hexagonal Mg3Rh2PdIn3 (#189) by r²SCAN → Rh 4d partial density of states at the Fermi level per eV per Rh atom 0.59, Pd 4d partial density of states at the Fermi level per eV per Pd atom 0.096, In 5s partial density of states at the Fermi level per eV per In atom 0.083, In 5p partial density of states at the Fermi level per eV per In atom 0.46
cubic MnRh3 (#221) by r²SCAN → Mn 3d partial density of states at the Fermi level per eV per Mn atom 0.51, Rh 4d partial density of states at the Fermi level per eV per Rh atom 1.07
Y6PtSe4 (Cmcm) by r²SCAN → Y 4d partial density of states at the Fermi level per eV per Y atom 0.59, Pt 5d partial density of states at the Fermi level per eV per Pt atom 0.16, Se 4p partial density of states at the Fermi level per eV per Se atom 0.061
tetragonal WFe3 (#123) by r²SCAN → W 5d partial density of states at the Fermi level per eV per W atom 0.64, Fe 3d partial density of states at the Fermi level per eV per Fe atom 0.37
tetragonal Sc8Sn (#139) by r²SCAN → Sc 3d partial density of states at the Fermi level per eV per Sc atom 1.19, Sn 5s partial density of states at the Fermi level per eV per Sn atom 0.015, Sn 5p partial density of states at the Fermi level per eV per Sn atom 0.20
Hf6RhAl2 (P-62m) by r²SCAN → Hf 5d partial density of states at the Fermi level per eV per Hf atom 0.99, Rh 4d partial density of states at the Fermi level per eV per Rh atom 0.35, Al 3p partial density of states at the Fermi level per eV per Al atom 0.27
orthorhombic ordered PtGa0.5Al1.5 (#26) by r²SCAN → Pt 5d partial density of states at the Fermi level per eV per Pt atom 0.20, Ga 4s partial density of states at the Fermi level per eV per Ga atom 0.092, Ga 4p partial density of states at the Fermi level per eV per Ga atom 0.21, Al 3p partial density of states at the Fermi level per eV per Al atom 0.22
η-AuSn4 (#68) by r²SCAN → Au 5d partial density of states at the Fermi level per eV per Au atom 0.10, Sn 5s partial density of states at the Fermi level per eV per Sn atom 0.099, Sn 5p partial density of states at the Fermi level per eV per Sn atom 0.38